Mn2Ni3Pt2 (C2/m) by r2SCAN meta-GGA => log moment slope with log volume 1.02, hydrostatic bulk modulus 178 GPa
TiCoPtZn (F-43m) by r2SCAN meta-GGA => log moment slope with log volume 0.97, hydrostatic bulk modulus 183 GPa
La<sub>2</sub>Co<sub>3</sub> (P-3m1) by r2SCAN+rVV10 => log moment slope with log volume 0.45, hydrostatic bulk modulus 57.4 GPa
AgMn2Se4 (Fd-3m) by r2SCAN meta-GGA => log moment slope with log volume 0.72, hydrostatic bulk modulus 64.9 GPa
NiPt5 (P4/mmm) by r2SCAN meta-GGA => log moment slope with log volume 1.69, hydrostatic bulk modulus 256 GPa
Ti4Nb3Bi (P4/mmm) by r2SCAN meta-GGA => log moment slope with log volume 3.01, hydrostatic bulk modulus 120 GPa
Ta<sub>5</sub>Fe<sub>4</sub>Ru (P4/mmm) by r2SCAN meta-GGA => log moment slope with log volume 2.45, hydrostatic bulk modulus 221 GPa
VCrNiPt (Pmmm) by r2SCAN meta-GGA => log moment slope with log volume 2.18, hydrostatic bulk modulus 178 GPa